Nb2MnFe (Fm-3m); r²SCAN (remark: metallic, and in good metals electrons carry most of the heat); K/G 2.72; longitudinal sound velocity 6.02 km s⁻¹; transverse wave speed c_T 2.99 km s⁻¹; mean sound speed 3.36 km s⁻¹; θ_D 411 K; κ_L,min 1.1 W/m-K
YSc3Ni8 (P3m1); r²SCAN (remark: metallic, and in good metals electrons carry most of the heat); K/G 2.61; longitudinal sound velocity 5.64 km s⁻¹; transverse wave speed c_T 2.84 km s⁻¹; mean sound speed 3.19 km s⁻¹; θ_D 395 K; κ_L,min 1.1 W/m-K
Ba3Mn2MoO9 (P-3m1); r2SCAN+U (remark: metallic, and in good metals electrons carry most of the heat); K/G 1.89; longitudinal sound velocity 6.13 km s⁻¹; transverse wave speed c_T 3.42 km s⁻¹; mean sound speed 3.80 km s⁻¹; θ_D 480 K; κ_L,min 1.3 W/m-K
TiCo2Sn2 (Pmmn); r²SCAN (remark: metallic, and in good metals electrons carry most of the heat); K/G 2.01; longitudinal sound velocity 5.26 km s⁻¹; transverse wave speed c_T 2.88 km s⁻¹; mean sound speed 3.21 km s⁻¹; θ_D 376 K; κ_L,min 0.95 W/m-K
lead dioxide (C2/m); r²SCAN; K/G 2.34; longitudinal sound velocity 3.48 km s⁻¹; transverse wave speed c_T 1.81 km s⁻¹; mean sound speed 2.03 km s⁻¹; θ_D 247 K; κ_L,min 0.66 W/m-K
C4H18Cl6Hg3N2O2S2 (P-1); r2SCAN+rVV10; K/G 2.58; longitudinal sound velocity 3.22 km s⁻¹; transverse wave speed c_T 1.63 km s⁻¹; mean sound speed 1.82 km s⁻¹; θ_D 234 K; κ_L,min 0.67 W/m-K
strontium amide (P2_1/c); r²SCAN; K/G 2.88; longitudinal sound velocity 3.96 km s⁻¹; transverse wave speed c_T 1.93 km s⁻¹; mean sound speed 2.17 km s⁻¹; θ_D 285 K; κ_L,min 0.85 W/m-K
Ca2PdIn8 (P4/mmm); r²SCAN (remark: metallic, and in good metals electrons carry most of the heat); K/G 1.97; longitudinal sound velocity 3.55 km s⁻¹; transverse wave speed c_T 1.96 km s⁻¹; mean sound speed 2.18 km s⁻¹; θ_D 224 K; κ_L,min 0.49 W/m-K